At the DFT (r2SCAN) level, the interface between largely disordered PtZr and Al2O3 (remark: a learned potential made the glass; this method failed its lab check) shows an effective work function of 3.590 eV.

At the DFT (r2SCAN) level, the interface between crystalline V3WN4 and ZrO2, with 4.5 interfacial O atoms per nm² (remark: a learned potential made the glass; this method failed its lab check) shows an effective work function of 4.759 eV.

According to DFT (r2SCAN), crystalline Ti3ZrN4 on amorphous HfO2 with 7 O/nm² between them (remark: a learned potential made the glass; this method failed its lab check) has an effective work function of 5.287 eV.

According to DFT (r2SCAN), the interface between crystalline ZrN and HfSiO4, with 2 interfacial O atoms per nm² (remark: a learned potential made the glass; this method failed its lab check) has an effective work function of 4.353 eV.

At the DFT (r2SCAN) level, the interface between Pb3Ni and Al2O3 (remark: a learned potential made the glass; this method failed a lab check: effective work function on HfO₂) shows an effective work function of 4.110 eV.

At the DFT (r2SCAN) level, the interface between largely disordered Tl3W and HfSiO4, with 2 interfacial O atoms per nm² (remark: a learned potential made the glass; this method failed its lab check) shows an effective work function of 4.356 eV.

According to DFT (r2SCAN), In3Ca on amorphous Al2O3 (remark: a learned potential made the glass; this method failed a lab check: effective work function on HfO₂) has an effective work function of 3.446 eV.

According to DFT (r2SCAN), RuTa on amorphous ZrO2 (remark: a learned potential made the glass; this method failed a lab check: effective work function on HfO₂) has an effective work function of 4.12 eV.

At the DFT (r2SCAN) level, largely disordered Hf3Ru on amorphous Al2O3 with 2 O/nm² between them (remark: a learned potential made the glass; this method failed its lab check) shows an effective work function of 3.760 eV.